Computed values

r2SCAN gives BaCaGeO4 [P2_1/m, No. 11] a shear modulus μ of 26.4 GPa, a modulus of elasticity in tension of 69.6 GPa, a Poisson's ratio σ of 0.32, a density of 4.63 g cm⁻³, an incompressibility K of 59.3 GPa and an A^U of 2.6. r2SCAN predicts that the yttrium gallium iridium oxide YGaIrO6 [P-31c, No. 163] (at a temperature of 300 K) has a median mean free path of heat carriers of 41 nm, a median vg of heat-carrying phonons of 2.8 km s⁻¹ and a median phonon lifetime (heat-carrying modes) of 13 ps. r2SCAN+U gives orthorhombic LuFeO3 [Pnma] (at 300 K) an upper cut-off frequency enclosing 50% of the integrated spectral thermal conductivity κ(ω) of 59 cm⁻¹ and an upper cut-off frequency enclosing 90% of the integrated spectral thermal conductivity κ(ω) of 247 cm⁻¹. r2SCAN predicts that the (100) face of lanthanum palladium germanide LaPd2Ge [Pnma, No. 62] (top layer La, then Ge) has a surface energy γ of 1.1 J/m2. r2SCAN gives the gadolinium bismuth oxide GdBiO3 [Cm, No. 8] a hull distance of 72 meV atom⁻¹, an E_coh of 5.43 eV atom⁻¹, a density of 7.96 g cm⁻³ and a DFT+SOC formation energy of -2.385 eV atom⁻¹. r2SCAN predicts that Pd2CuGa8 [C2/m] has a heat of formation of -0.2 eV atom⁻¹. r2SCAN+U+rVV10 gives C5H18N2O21Se6V3 [P1, No. 1] a bulk modulus of 32 GPa. HSE06 predicts that ThB4O8 [C2/c, No. 15] has a heat of formation of -2.9 eV atom⁻¹. HSE06 gives InAl2N3 [P3m1] an average volume per atom of 12 A^3/atom. r2SCAN with HSE06 band edges gives crystalline NbWC2 on amorphous ZrO2 (remark: a learned potential made the glass; doubtful) a p-type barrier height of 3.771 eV. r2SCAN + SOC gives yttrium sesquiselenide (Y2Se3) [C2/m, No. 12] an undoped Seebeck coefficient along the best-conducting direction at 900 K of -391 uV/K, an undoped Seebeck coefficient along the second-best conducting direction at 900 K of -334 uV/K and a S (undoped, third-best conducting axis, 900 K) of -220 uV/K. HISS predicts that the magnesium cadmium sulfide MgCd2S3 [P3m1, No. 156] (-2% equibiaxial strain in (0001)) has a computed bandgap energy of 2.9 eV. MACE-MPA-0 (machine-learned potential) predicts that intermetallic Pt5Al3 [Cmmm, No. 65] has an average volume per atom of 15 A^3/atom. r2SCAN gives the lanthanum palladium aluminum germanide LaPdAlGe2 [I-4m2, No. 119] an intraband plasma frequency of 3.66 eV, a root-mean-square Fermi velocity of 3.97 ×10⁵ m/s, a ρλ of 16.5 ×10⁻¹⁶ Ω m², a lowest Drude plasma frequency of 2.92 eV, a Drude plasma energy (maximum over directions) of 4.80 eV and a product of resistivity and electron mean free path along the most favourable axis of 9.54 ×10⁻¹⁶ Ω m². r2SCAN+U gives the lithium zinc cobalt fluoride Li2ZnCoF6 [R3, No. 146] a computed bandgap energy of 4.0 eV. r2SCAN + SOC predicts that electrons in Ca2MgO3 [P-3m1] has a thermopower at 900 K for a doping level of 1e+18 cm⁻³ of -703 uV/K, a thermopower at 900 K for a doping level of 1e+19 cm⁻³ of -505 uV/K, a thermopower at 900 K for a doping level of 1e+20 cm⁻³ of -309 uV/K and a thermopower at 900 K for a doping level of 1e+21 cm⁻³ of -133 uV/K.